Within HSE06, quadruple perovskite LuCu₃Fe₄O₁₂ is found to have a high-frequency dielectric constant ε∞ of 7.86, a refractive index of 2.80, a n_max − n_min of 0.000, a below-bandgap Fresnel reflectance of 0.225 and a clamped-ion polarisability of 33.0 Å³ per formula unit.

Within r²SCAN+rVV10 shifted to the HSE06 gap, C12H20N2O5 (P-1) is found to have a RI at 589 nm (vibration direction 47° from a) of 1.64, a real part of the refractive index at 589 nm with the electric field 14° off the b axis of 1.73 and a RI at 589 nm (vibration direction 44° from a) of 2.51.

The (310) facet of monoclinic lithium hexafluorotitanate(III) (C2/c) (Li termination above Li₂F₃, 3 F, Li and LiF₂, from the bulk band edges) was studied in HSE06, where its surface electron affinity equals 2.1 eV.

the 2D heterostructure LaOCl/BiITe was studied in r²SCAN+rVV10 with HSE06 band edges (remark: this method failed a lab check: barrier for holes), where its VBO (BiITe − LaOCl) equals 2.28 eV.

Se on the Si site in monoclinic Ag₂SiSe₃ (P2₁/c) (at the chemical potential limit most favorable to the defect) was studied in r²SCAN with HSE06 band edges (remark: further charges may be stable), where its formation energy (EF = Eg/2) equals 1.16 eV.

Within r²SCAN+rVV10, RbPSeS2 (Immm) (at 300 K) is found to have a 100 × F_cubic/F_harmonic at classical thermal displacements of 19, a percentage contribution of four-phonon processes to the scattering of heat-carrying phonons of 29 and a coherences' conductivity κC as a percentage of total lattice thermal conductivity of 17.

tetragonal Sc₂Ru₄ZnGa (P4/mmm) was studied in MACE-MPA-0 (machine-learned potential), where its mean atomic volume equals 15 Å3/atom.

A (110)-oriented film of NiFe (around 9 Å thick, {100} surface in the parent cubic setting) was studied in WC, where its WF equals 4.7 eV.

Within r2SCAN, monoclinic CsHgF₆ (C2/m) is found to have an average Bader volume of Cs of 36.8 Å³, an average Bader volume of Hg of 12.5 Å³ and an average Bader volume of F of 16.8 Å³.

An Au substitutional on Pd in trigonal Zr₃PtPd₂Al₃ (P31m) (1/6 substitution) was studied in r2SCAN, where its mean density of states in a window of roughly ±0.4 eV centred on EF equals 0.610 states/eV per atom.

Within r2SCAN, tetragonal Mo₄Zn₅ (I4/mmm) is found to have an unscreened Drude ħω_p of 3.52 eV, an unscreened plasma energy (minimum over polarisation directions) of 2.92 eV, an energy of the lowest-lying plasmon of 16.83 eV, a solar absorptivity of the opaque material of 43 %, a visible light transmittance of a 10 nm film of 19 % and a hyperbolic bandwidth of 0.00 eV.

orthorhombic MgHf₅Zn₆ (Immm) was studied in r2SCAN, where its L* equals 79, its a* value equals -1, its CIELAB b* equals 0.00 and its CIELAB chroma C* equals 1.